Calculated properties

Within r²SCAN, quasi-harmonic to first order, at constant pressure, with the electrons' part, if any, Mg₄B₆O₁₃ [I4̄3m, cubic] is found to have a C_p(300 K) from r2SCAN of 310 J/(mol K). Within r²SCAN+rVV10, Cs₃U₃SnSe₈ [R3̄m, rhombohedral] is found to have a formation energy relative to the convex hull of 5 meV per atom, a cohesive energy of the solid of 4.49 eV per atom, a DOS(E_F) of 0.30 per eV per atom, a γ_bare of 10.5 mJ/(mol K²), a theoretical density of 5.90 g/cm³ and an energy of formation including the spin-orbit interaction of -1.451 eV per atom. Within DFT-r2SCAN, Hf3MnAl3Ge2 [P-62m] is found to have a formation energy relative to the convex hull of 60 meV per atom, a cohesive energy of the solid of 5.04 eV per atom, a DOS(E_F) of 0.36 per eV per atom, a γ_bare of 7.56 mJ/(mol K²), a theoretical density of 9.05 g/cm³ and an energy of formation including the spin-orbit interaction of -0.502 eV per atom. Cu₄Au₅In [P4/mmm, tetragonal] was studied in DFT-r2SCAN, where its formation energy relative to the convex hull equals 35 meV per atom, its cohesive energy of the solid equals 3.57 eV per atom, its DOS(E_F) equals 0.28 per eV per atom, its γ_bare equals 6.6 mJ/(mol K²), its theoretical density equals 14.47 g/cm³ and its energy of formation including the spin-orbit interaction equals -0.073 eV per atom. Sr₄NF₅ [Immm, orthorhombic] was studied in DFT-r2SCAN, where its vibrational entropy at 50 K equals 23 J/(mol K), its vibrational entropy at 100 K equals 86 J/(mol K), its vibrational entropy at 200 K equals 205 J/(mol K), its vibrational entropy at 298 K equals 291 J/(mol K), its vibrational entropy at 600 K equals 457 J/(mol K) and its vibrational entropy at 1000 K equals 582 J/(mol K). Ru₄IrRhSi₂ [P4̄m2, tetragonal] was studied in PBEsol+DMFT, where its electronic heat capacity coefficient equals 27.144 mJ/(mol K²). Mg₃Ag₄In [R3̄m, rhombohedral] was studied in DFT-r2SCAN, where its formation energy relative to the convex hull equals 0.0 meV per atom, its cohesive energy of the solid equals 2.56 eV per atom, its DOS(E_F) equals 0.24 per eV per atom, its γ_bare equals 4.48 mJ/(mol K²) and its theoretical density equals 6.99 g/cm³. Within DFT-r2SCAN, Ca₂Ir₃Al₉ [C2/c, monoclinic] is found to have a formation energy relative to the convex hull of 0.0 meV per atom, a cohesive energy of the solid of 4.94 eV per atom, a DOS(E_F) of 0.34 per eV per atom, a γ_bare of 11.1 mJ/(mol K²), a theoretical density of 6.33 g/cm³ and an energy of formation including the spin-orbit interaction of -0.797 eV per atom. amorphous Sb21Ag15Te56Se8 was studied in r²SCAN+rVV10 (remark: a learned potential made the glass), where its vibrational entropy at room temperature equals 6.07 k_B per atom and its zero-point energy equals 16.8 meV per atom. Within PBEsol+DMFT, Zr₂RuPt₃Si₄ [P4̄m2, tetragonal] (at 20 GPa) is found to have an electronic heat capacity coefficient of 7.52 mJ/(mol K²). Ag₃F₄ [I4/mmm, tetragonal] was studied in DFT-r2SCAN, where its formation energy relative to the convex hull equals 61 meV per atom, its cohesive energy of the solid equals 2.91 eV per atom, its DOS(E_F) equals 0.57 per eV per atom, its γ_bare equals 9.38 mJ/(mol K²) and its theoretical density equals 6.39 g/cm³. Within PBEsol+DMFT, HfVSi [P4/nmm] (remark: doubtful: differences from other cells or methods may come from unequal k-meshes, smearings or other settings) is found to have an electronic heat capacity coefficient of 3.399 mJ/(mol K²).